Task: estimate the r2SCAN meta-GGA result for Li2MnZr6Cl15 (I4/mmm).
Answer: mean Bader effective charge QB of Li 0.92 e, mean Bader effective charge QB of Mn -1.99 e, mean Bader effective charge QB of Zr 1.85 e and mean Bader effective charge QB of Cl -0.73 e

Q: What does r2SCAN meta-GGA give for InMoO4F (#12) (at 3 gigapascals)?
A: The ε(0) is 7.

Task: estimate the HSE06 hybrid DFT result for Ag5Ga4 (#139) (remark: doubtful: it includes the strain energy of another functional's geometry).
Answer: formation energy from the elements 0.0 eV atom⁻¹

Q: What does r2SCAN meta-GGA give for PdAu2Zn4 (#65)?
A: The unscreened plasma frequency is 6.82 eV, the RMS Fermi velocity is 9.61 ×10⁵ m/s, the ρλ is 10.9 ×10⁻¹⁶ Ω m², the lowest plasma frequency ωp is 6.40 eV, the Drude plasma energy (maximum over directions) is 7.02 eV and the resistivity scaling figure of merit ρλ for the best axis is 10.4 ×10⁻¹⁶ Ω m².

Q: What does r2SCAN meta-GGA give for ScZrZnIn (#47)?
A: The Sc-3d N(EF) per eV per Sc atom is 0.67, the Zr-4d N(EF) per eV per Zr atom is 0.62, the Zn-3d N(EF) per eV per Zn atom is 0.009, the In-5s N(EF) per eV per In atom is 0.004 and the In-5p N(EF) per eV per In atom is 0.22.

Task: estimate the r²SCAN+rVV10 result for CsEu2F7 (#65).
Answer: formation energy from the elements -3.8 eV atom⁻¹

Task: estimate the r²SCAN+rVV10 shifted to the HSE06 gap result for C17H14Cl2N2O2 (#2).
Answer: theoretical offset of the absorption onset above the band gap 0.16 eV, direct-transition absorption onset at α = 10 × 10⁴ cm⁻¹ 2.25 eV, direct optical absorption coefficient α at λ = 589 nm 0.00 per μm and ideal solar cell efficiency for a 0.5 μm thick absorber with direct absorption only 17.1 %

Q: What does r²SCAN+SOC give for Ta4W2Mo3 (#164)?
A: The theoretical electronic band gap is 0.0 eV.

Task: estimate the r²SCAN with spin–orbit coupling result for electrons in AgTaS3 (Cmcm) (remark: The undoped crystal's own electrons and holes change the coefficient by 10 μV/K or more up to 10¹⁹ per cm³ at 300 K, up to 10²⁰ at 600 K and up to 10²⁰ at 900 K, and the second set's often at heavier doping and lower temperature too. Those values, of which some even have their sign reversed, hang on the gap, and on giving electrons and holes the same relaxation time. r2SCAN usually makes a gap too narrow. HSE06 gives these bands a gap of 0.41 eV).
Answer: thermoelectric power at 300 K and a carrier density of 1e+18 cm⁻³ 16 μV K⁻¹, thermoelectric power at 300 K and a carrier density of 1e+19 cm⁻³ -86 μV K⁻¹, thermoelectric power at 300 K and a carrier density of 1e+20 cm⁻³ -72 μV K⁻¹ and thermoelectric power at 300 K and a carrier density of 1e+21 cm⁻³ -28 μV K⁻¹

Q: What does r2SCAN meta-GGA give for ZrVSi in contact with 4H-SiC (000-1)?
A: The interface energy is 1.78 J/m^2.

Q: What does r²SCAN+SOC give for Co2RhNi3Mg6 (#71) (-1% (001) biaxial strain)?
A: The cell volume per atom is 14 Å^3/atom.

Q: What does evGW0 give for ScAlO3 perovskite (#62)?
A: The theoretical electronic band gap is 8.2 eV.